crystal  symmetry  theory  remark  result
monoclinic Ni(HSeO3)2·4H2O  C2/c, No. 15  r2SCAN+U+rVV10  elastically unstable  elastic constant (C44) 4.9 GPa; elastic constant (C55) 16.8 GPa; elastic constant (C66) 1.9 GPa; elastic constant (C15) -2.9 GPa; elastic constant (C25) 3.6 GPa; elastic constant (C35) -8.1 GPa
orthorhombic TiO(SO4)·H2O  P212121, No. 19  r2SCAN meta-GGA  -  elastic constant (C44) 17.0 GPa; elastic constant (C55) 24.8 GPa; elastic constant (C66) 38.3 GPa
monoclinic ordered AgAlTe1.5Se0.5  C2, No. 5  r2SCAN+rVV10  -  elastic constant (C11) 73.6 GPa; elastic constant (C12) 44.7 GPa; elastic constant (C13) 36.8 GPa; elastic constant (C22) 68.8 GPa; elastic constant (C23) 45.0 GPa; elastic constant (C33) 73.4 GPa
monoclinic LaNb3O9  C2, No. 5  r2SCAN meta-GGA  -  elastic constant (C11) 324 GPa; elastic constant (C12) 138 GPa; elastic constant (C13) 133 GPa; elastic constant (C22) 207 GPa; elastic constant (C23) 103 GPa; elastic constant (C33) 254 GPa
monoclinic Ge3Pt2  P21/m, No. 11  r2SCAN meta-GGA  -  elastic constant (C44) 84.0 GPa; elastic constant (C55) 65.8 GPa; elastic constant (C66) 38.1 GPa; elastic constant (C15) 1.7 GPa; elastic constant (C25) -12.6 GPa; elastic constant (C35) -11.6 GPa
monoclinic ordered PtGe0.5Si0.5  P21/m, No. 11  r2SCAN meta-GGA  -  elastic constant (C46) -2.0 GPa
orthorhombic BaGa2Se4  Cccm, No. 66  r2SCAN+rVV10  -  elastic constant (C44) 15.8 GPa; elastic constant (C55) 14.3 GPa; elastic constant (C66) 21.9 GPa
Ru2HfAl  Fm-3m  r2SCAN meta-GGA  -  elastic constant (C11) 343 GPa; elastic constant (C12) 145 GPa; elastic constant (C44) 81.2 GPa
Sr2ZnF6  P21/c  r2SCAN meta-GGA  -  elastic constant (C44) 31.3 GPa; elastic constant (C55) 23.5 GPa; elastic constant (C66) 32.8 GPa; elastic constant (C15) 0.5 GPa; elastic constant (C25) -1.7 GPa; elastic constant (C35) 8.0 GPa
monoclinic Ba3CrO9Sn2  C2/m, No. 12  r2SCAN+U  -  elastic constant (C46) -5.9 GPa
alpha-ZnP2O6  C2/c  r2SCAN meta-GGA  -  elastic constant (C46) -9.1 GPa
InLiO6Si2 pyroxene  -  r2SCAN meta-GGA  -  elastic constant (C44) 71.4 GPa; elastic constant (C55) 58.0 GPa; elastic constant (C66) 74.4 GPa; elastic constant (C15) 14.3 GPa; elastic constant (C25) 10.4 GPa; elastic constant (C35) 2.6 GPa
YMn4B4  P2/c  r2SCAN meta-GGA  -  elastic constant (C44) 124 GPa; elastic constant (C55) 112 GPa; elastic constant (C66) 105 GPa; elastic constant (C15) -1.6 GPa; elastic constant (C25) -3.3 GPa; elastic constant (C35) -6.7 GPa
orthorhombic FeIn2O7Sb  Imma, No. 74  r2SCAN+U  -  elastic constant (C44) 58.1 GPa; elastic constant (C55) 63.4 GPa; elastic constant (C66) 120 GPa
tetragonal PbPd2Y2  P4/mbm, No. 127  r2SCAN meta-GGA  -  elastic constant (C11) 134 GPa; elastic constant (C12) 66.7 GPa; elastic constant (C13) 72.8 GPa; elastic constant (C33) 117 GPa; elastic constant (C44) 32.9 GPa; elastic constant (C66) 32.9 GPa
tetragonal Au3InY4  P4/mmm, No. 123  r2SCAN meta-GGA  -  elastic constant (C11) 130 GPa; elastic constant (C12) 52.7 GPa; elastic constant (C13) 69.1 GPa; elastic constant (C33) 116 GPa; elastic constant (C44) 39.7 GPa; elastic constant (C66) 25.0 GPa